{"compound": "alpha-CaSiO3", "space_group": "C2/c, #15", "system": "(010) surface plane, terminated by Ca4Si2O10 over 2 Si and, on the other side, terminated by 2 O over 2 Si, 4 O, 4 Ca, 4 O, 2 Si, 2 O and Ca4Si2O10", "method": "r2SCAN meta-GGA", "average surface formation energy [J/m2]": 1.15, "filled surface-state position with respect to the VB maximum [eV]": 0.21, "unoccupied surface-state depth (Ec − Ess) [eV]": 0.71, "mean surface stress (fxx + fyy)/2 (tension positive) [N/m]": 0.2}
{"compound": "Ni5Ge3", "space_group": "C2/c, #15", "system": "(001) surface plane, terminated by Ni over Ni and Ge and, on the other side, terminated by Ge over Ni", "method": "r2SCAN meta-GGA", "average surface formation energy [J/m2]": 1.58, "mean surface stress (fxx + fyy)/2 (tension positive) [N/m]": 1.8}
{"compound": "La5Cu4AuAl15", "space_group": "I4mm", "system": "(101) surface, ending in Al over Au and, on the other side, ending in La over Al, Al, Cu, Al, La, Al, Al, Cu, Al, La, Al, Al, Cu, Al, La, Al, Al and Cu", "method": "r2SCAN meta-GGA", "average surface formation energy [J/m2]": 1.39, "mean surface stress (fxx + fyy)/2 (tension positive) [N/m]": 1.3}
{"compound": "NbMnGe", "space_group": "P-62m", "system": "(11-21) surface, ending in MnGe over Nb and, on the other side, ending in 2 Ge over 2 Nb", "method": "r2SCAN meta-GGA", "average surface formation energy [J/m2]": 1.82, "mean surface stress (fxx + fyy)/2 (tension positive) [N/m]": 1.6}